Calculated properties

r2SCAN meta-GGA predicts that La3Fe2Ge2N3 in I4/mmm (remark: metallic, and in good metals electrons carry most of the heat) has a ratio of bulk to shear moduli (K/G) of 1.96, a compressional wave velocity of 5.48 km/s, a shear-wave speed c_s of 3.02 km/s, a Debye velocity of 3.37 km/s, a Debye temp. of 391 K and a minimum lattice contribution to the thermal conductivity of 0.98 W/m-K.
r2SCAN meta-GGA gives VCoP in Pnma, no. 62 (remark: The state that began with all its spins parallel has moments of quite other sizes, and lies 33 meV per spin above this order in r2SCAN, which is far less than in the model. So its spins don't follow the model, and none of these values can be relied on) a ⟨μ_spin(V)⟩ including induced moments of 1.53 Bohr magnetons.
HSE06 hybrid DFT predicts that Tl2O in R-3m, no. 166 has a calculated minimum vertical gap between the valence and conduction bands of 1.13 eV, a calculated band gap in the presence of spin-orbit coupling of 0.90 eV and a calculated min. direct gap (incl. SOC) of 1.02 eV.
r2SCAN meta-GGA gives Hf2MoPd in P4/mmm, no. 123 a Drude plasma energy ħΩ_p of 4.70 eV, a v_F,rms of 5.00 ×10⁵ m/s, a ρλ of 12.1 ×10⁻¹⁶ Ω m², a min. plasma freq. of 4.07 eV, a maximum plasma energy ħω_p of 4.99 eV and a resistivity × MFP along the best axis of 10.5 ×10⁻¹⁶ Ω m².
r²SCAN+U predicts that CoFe3V2(PO4)6 in P1, no. 1 has an average volume per atom of 11.8 A^3/atom.
MACE-MPA-0 (machine-learned potential) gives ordered K0.5Rb0.5EuO2 in P2/m, no. 10 (1 + 1 superlattice) a polycrystalline shear modulus in the Voigt-Reuss-Hill approximation of 39.00 GPa, an E_Hill of 97.65 GPa, a Poisson's ratio (Hill) of 0.252, an aggregate compressional wave velocity V_P of 4.546 km/s, a polycrystalline transverse sound velocity of 2.618 km/s and a Debye temperature derived from elastic moduli of 330.5 K.
r2SCAN meta-GGA gives CaAu2Al2 in I4/mmm, no. 139 an average Ca Bader charge of 1.46 e, an average Au Bader charge of -2.44 e and an average Al Bader charge of 1.71 e.
r2SCAN meta-GGA gives Y6SbP3Se2 in C2/m, no. 12 a ΔE_f of -1.90 eV/atom.
r2SCAN meta-GGA gives ScAl4As5 in I-4, no. 82 (on the lattice of GaAl4As5) a frequency of the lowest Γ-point optical mode (negative values denote imaginary frequencies) of 93.13 cm-1, a relative permittivity ε_r (electronic contribution, averaged over directions) of 8.422, a static refractive index n(0) averaged over directions of 2.902 and a birefringence Δn (n_e − n_o) of -0.001.
r2SCAN meta-GGA gives Mg2AuBi in P4/mmm, no. 123 an average volume per atom of 22.1 A^3/atom.
r²SCAN+D3(BJ) gives Hf7ZrAl4 in Cm a D(E) averaged from about 0.4 eV below to about 0.4 eV above E_F of 0.606 states/eV per atom and a Zr2Al–Hf2Al mixing energy (P-62m endmembers as reference) of 4.081 meV per atom.
HSE06 + spin-orbit coupling gives holes in PdPtS2 in Pmmm a peak τ-scaled power factor σS²/τ at room temperature of 21 ×10¹⁰ W/(m K² s), a peak τ-scaled power factor σS²/τ at 600 K of 60 ×10¹⁰ W/(m K² s) and a peak τ-scaled power factor σS²/τ at 900 K of 94 ×10¹⁰ W/(m K² s).
DD-RSH-CAM gives Ba on Au's site in Ba4AgAuO6 in Cmcm a trap level E_t − E_v (−/0) of 1.40 eV and a trap depth E_c − E_t (−/0) of 2.54 eV.
r2SCAN meta-GGA predicts that La4Sc3AlO12 in P-1 has a ΔE_f of -3.76 eV/atom.
r2SCAN meta-GGA gives KRbLaYTe4 in P2/m, no. 10 (-0.8% biaxial strain in the (001) plane) an average volume per atom of 38.3 A^3/atom.
HSE06 hybrid DFT predicts that PrInO3 in Pnma, no. 62 (remark: 4f levels left out) has a calculated VBM–CBM gap of 4.28 eV.
r2SCAN meta-GGA predicts that Ca3TaNb3N8 in R-3m has a density of states at the Fermi level of 0.25 per eV per atom.
r2SCAN meta-GGA predicts that SnNbS2 in P-6m2, no. 187 has a N(E_F) with SOC of 0.26 per eV per atom.
r2SCAN meta-GGA gives cubic BaBiO3 in Fm-3m, no. 225 an interband imaginary permittivity ε″ at 0.5 eV of 0.00, an interband imaginary permittivity ε″ at 0.75 eV of 0.00, an interband imaginary permittivity ε″ at 1 eV of 0.07, an interband imaginary permittivity ε″ at 1.25 eV of 31, an interband imaginary permittivity ε″ at 1.5 eV of 11 and an interband imaginary permittivity ε″ at 2 eV of 2.1.
r²SCAN and r²SCAN+rVV10 gives ordered Mg0.5Hg0.25Cd0.25Se in I-42m, no. 121 a largest component of the Pockels tensor of 6.02 pm/V, a maximum electro-optic figure of merit n³r of 84.8 pm/V and a highest n³r normalized by the relative permittivity in the field direction of 8.34 pm/V.
r2SCAN meta-GGA predicts that Ruddlesden-Popper Ba2PbO4 has a bulk modulus of 97 GPa.
r²SCAN+U predicts that a neutral Mn vacancy in MnCrF5 in C2/c (Mn-rich) has a defect formation enthalpy ΔH_f of 6.98 eV.
r2SCAN meta-GGA predicts that ordered Sn0.4Si0.6 in C2/m, no. 12 has a mean interatomic distance between silicon and its 4 nearest neighbouring atoms of 2.477 Å.
r²SCAN shifted to the HSE06 gap predicts that Ba3Yb2O5Te in P4/mmm, no. 123 has a direct optical absorption onset E_onset at 1 μm⁻¹ of 3.01 eV, a calculated offset of the absorption onset above the band gap of 0.00 eV, a direct optical absorption onset E_onset at 10 μm⁻¹ of 3.01 eV, an α at 589 nm (direct transitions only) of 0.00 per μm and an ideal PCE at 0.5 μm absorber thickness (direct transitions only) of 4.5 %.
r2SCAN meta-GGA gives Cs2NaCmF6 in Fm-3m a Cm spin moment magnitude (with SOC) of 6.17 Bohr magnetons and a net spin moment with SOC of 6.83 μB per formula unit.
r2SCAN meta-GGA gives the (110) surface of La5Ge6 in Cmmm, no. 65 (terminated by Ge over La, Ge and La) a surface energy γ of 0.79 J/m2.
r²SCAN+rVV10 with HSE06 band edges gives Te vacancy in Bi4GeTe7 in P-3m1 (site 2d at 1/3 2/3 0.65) (remark: further charges may be stable) a ZPL for capture of a valence-band hole (initial charge state -2) of 0.59 eV, a structural relaxation energy after a defect of charge -2 captures a hole of 0.40 eV, an avg. phonon energy (h⁺ capture at q = -2) of 7 meV, a lower limit of the Huang-Rhys parameter for hole capture at q = -2 of 55.8 and a classical barrier for nonradiative hole capture in charge state -2 of 0.02 eV.
r2SCAN meta-GGA gives Mn2C in P-31m a magnetic polarization J of 1.97 T and a spin polarization at E_F of -39 %.
r2SCAN meta-GGA gives PrAgGa2Al in I-4m2, no. 119 a magnetic moment of 0.46 μB/atom.
r²SCAN shifted to the HSE06 gap gives Ca5SiO4(AsO4)2 in P212121 a direct optical absorption onset E_onset at 1 μm⁻¹ of 6.29 eV, a calculated offset of the absorption onset above the band gap of 0.68 eV, a direct optical absorption onset E_onset at 10 μm⁻¹ of 7.17 eV, an α at 589 nm (direct transitions only) of 0.00 per μm and an ideal PCE at 0.5 μm absorber thickness (direct transitions only) of 0.0 %.
r2SCAN meta-GGA gives TiMo2Al in F-43m, no. 216 a calculated VBM–CBM gap of 0.00 eV.
r²SCAN with HSE06 band edges gives Ta substituting for Mo in Mo2O4(P2O7) in Pnma, no. 62 (site 4c at 0.25 0.25 0.48, in the growth that favours it most) (remark: further charges may be stable) a formation energy at the VBM for charge state +3 of -0.17 eV, a formation energy at the VBM for charge state 0 of 2.96 eV and a formation energy at the VBM for charge state -1 of 4.81 eV.